Simulation summary

We ran r²SCAN+rVV10 on GaSnBrCl4 (C2/m) and found that its hole density of states mass is 2.2 m_e, its effective density of valence states at 300 K is 8.1e+19 per cm³ and its distance to the next valence band is 0.18 eV. When MnSb₂F₈ (C2/m, monoclinic) is calculated with r²SCAN+U+rVV10, the hole density of states mass is 8.2 m_e, the effective density of valence states at 300 K is 5.9e+20 per cm³ and the distance to the next valence band of its spin is 0.15 eV. When TlGaGeF6 (C2) is calculated with r²SCAN, the hole density of states mass is 16 m_e, the effective density of valence states at 300 K is 1.6e+21 per cm³ and the distance to the next valence band is 0.62 eV. We ran r²SCAN+rVV10 on AgIBr₄ (C2/c, monoclinic) and found that its hole density of states mass is 13 m_e, its effective density of valence states at 300 K is 1.1e+21 per cm³ and its distance to the next valence band is 0.00 eV. When AgAlP₂S₆ (C2, monoclinic) is calculated with r²SCAN+rVV10, the hole density of states mass is 1.1 m_e, the effective density of valence states at 300 K is 3e+19 per cm³ and the distance to the next valence band is 0.35 eV. When GeAsP (P1, triclinic) is calculated with r²SCAN+rVV10, the hole density of states mass is 0.94 m_e, the effective density of valence states at 300 K is 2.3e+19 per cm³ and the distance to the next valence band is 0.74 eV. We ran r²SCAN+rVV10 on calcium copper bromide (Ca₃Cu₂Br₈) (C2/m, monoclinic) and found that its hole density of states mass is 20 m_e, its effective density of valence states at 300 K is 2.2e+21 per cm³ and its distance to the next valence band is 0.00 eV. We ran r²SCAN+rVV10 on ordered Sn₀.₇₅Ge₀.₂₅Se (Pm, monoclinic) and found that its hole density of states mass is 0.74 m_e, its effective density of valence states at 300 K is 1.6e+19 per cm³ and its distance to the next valence band is 0.26 eV. We ran r²SCAN+rVV10 on BaH2S8 (P-1) and found that its hole density of states mass is 2.4 m_e, its effective density of valence states at 300 K is 9.6e+19 per cm³ and its distance to the next valence band is 0.14 eV. We ran r²SCAN+rVV10 on lithium lead vanadium oxide (LiPbVO₄) (P2₁/m, monoclinic) and found that its hole density of states mass is 7.4 m_e, its effective density of valence states at 300 K is 5.1e+20 per cm³ and its distance to the next valence band is 0.14 eV. When K(NH₃)₂Br (C2/c, monoclinic) is calculated with r²SCAN+rVV10, the hole density of states mass is 11 m_e, the effective density of valence states at 300 K is 9.7e+20 per cm³ and the distance to the next valence band is 0.00 eV. When lithium tungsten bromide (LiWBr₆) (C2/m, monoclinic) is calculated with r²SCAN+U+rVV10, the hole density of states mass is 7.3 m_e, the effective density of valence states at 300 K is 5e+20 per cm³ and the distance to the next valence band of its spin is 0.06 eV.